Ru2SO6 (P-1)
functional: r²SCAN+rVV10
conventional cell volume (72 atoms): 920.9 Å³

zinc rhodium silicide (ZnRhSi2) (P4/nmm, No. 129)
functional: SevenNet-l3i5 (machine-learned potential)
cell volume (8 atoms): 116.0 Å³

lithium niobium oxide (LiNbO3) (Cmcm, No. 63)
functional: DFT (PBE)
unit cell volume (Z = 4): 286.1 Å³

Cs4Sr2Cl4IBr3 (Amm2, No. 38)
functional: MACE-MPA-0 (machine-learned potential)
volume of the conventional unit cell: 1216 Å³
number of atoms in the cell: 28

rubidium iron selenide (RbFeSe2) (C2/c, No. 15)
functional: HSE06 hybrid DFT
unit cell volume (Z = 4): 506.6 Å³

platinum palladium germanide (PtPdGe2) (Pmc2_1, No. 26)
functional: PET-OMat-S (machine-learned potential)
unit cell volume: 134.0 Å³
number of atoms in the cell: 8
volume per atom: 16.75 Å³

chalcopyrite AgGaS2 (I-42d)
functional: PET-OMAD-S (machine-learned potential)
unit cell volume: 335.4 Å³
number of atoms in the cell: 16

tungsten molybdenum nitride (WMoN) (P2/m, No. 10)
functional: r2SCAN meta-GGA
unit-cell volume: 72.03 Å³
number of atoms in the cell: 6
volume per atom: 12.00 Å³

BaMnFe4O8 (P-62m)
functional: r²SCAN+U
cell volume V (14 atoms): 184.7 Å³

Ge2Te3 (C2/m)
functional: r²SCAN+rVV10
volume of the conventional unit cell (20 atoms): 705.6 Å³

CaSiN2 (P2_12_12_1, No. 19)
functional: r2SCAN meta-GGA
unit cell volume: 197.0 Å³
number of atoms in the cell: 16

aluminum platinum phosphide (AlPt5P) (P4/mmm, No. 123)
functional: vdW-DF-C09
cell volume: 104.9 Å³
number of formula units Z: 1

AlB6As7 (R3)
functional: WC
unit cell volume (hexagonal axes, 42 atoms): 621.7 Å³

Mg-Ni-Ga-Al compound Mg2Ni2Ga3Al (Cm, No. 8)
functional: r2SCAN meta-GGA
cell volume: 244.6 Å³
number of formula units Z: 2

barium cobalt oxide (BaCoO2) (I-42d, No. 122)
functional: r²SCAN+U
cell volume V (Z = 4): 249.6 Å³

platinum sulfide (PtS) (P4_2/m, No. 84)
functional: r2SCAN meta-GGA
volume of the conventional unit cell (16 atoms): 275.4 Å³

potassium selenide (K2Se) (P6_3/mmc, No. 194)
functional: DFT-LDA
unit cell volume (6 atoms): 171.2 Å³
volume per atom: 28.53 Å³

CsCl-type AuLi (Pm-3m, No. 221)
functional: r2SCAN meta-GGA
volume of the unit cell: 30.10 Å³
number of formula units Z: 1

zinc tin nitride (ZnSnN2) (R-3m, No. 166)
functional: PBE+D3(BJ)
volume of the unit cell (hexagonal axes, 12 atoms): 137.4 Å³

WMoCr (P4/nmm)
functional: r2SCAN meta-GGA
unit cell volume: 86.35 Å³
number of atoms in the cell: 6

Mg-Y-La compound Mg3Y2La (P4/mmm, No. 123)
functional: MACE-MPA-0 (machine-learned potential)
cell volume V (Z = 1): 172.2 Å³

Ca3FeGe2O8 (Pmc2_1, No. 26)
functional: r²SCAN+U
cell volume: 379.4 Å³
number of formula units Z: 2

Mn-Ga compound MnGa (Cmcm, No. 63)
functional: DFT-LDA
volume of the unit cell (8 atoms): 102.4 Å³

Ba2SnO4 (I4/mmm)
functional: rigid-ion Morse (force field)
volume of the conventional unit cell (Z = 2): 229.1 Å³

Ti5Ru3 (P4/mmm)
functional: r2SCAN meta-GGA
unit cell volume: 119.6 Å³
number of atoms in the cell: 8
volume per atom: 14.94 Å³

Ba-La-Cu compound BaLaCu4 (P6/mmm, No. 191)
functional: PET-OMat-S (machine-learned potential)
conventional cell volume (Z = 1): 137.1 Å³

KInClBr (P4mm, No. 99)
functional: MACE-MPA-0 (machine-learned potential)
unit cell volume (4 atoms): 123.8 Å³

double perovskite MgBa2TeO6
functional: MACE-MPA-0 (machine-learned potential)
unit cell volume: 561.4 Å³
number of atoms in the cell: 40

lithium tantalum oxide (LiTaO3) (Pnma, No. 62)
functional: MACE-MPA-0+D3(BJ) (machine-learned potential)
cell volume (Z = 4): 200.9 Å³

antiperovskite Cr3GaN
functional: DFT-LDA
cell volume V: 52.60 Å³
number of atoms in the cell: 5

Ca4N2Se (Cmcm)
functional: r2SCAN meta-GGA
volume of the conventional unit cell (28 atoms): 552.0 Å³
volume per atom: 19.72 Å³

Cr-Co-Al compound Cr6CoAl (P4/mmm, No. 123)
functional: DFT (PBEsol)
remark: doubtful
volume of the conventional unit cell (Z = 1): 92.08 Å³
volume per atom: 11.51 Å³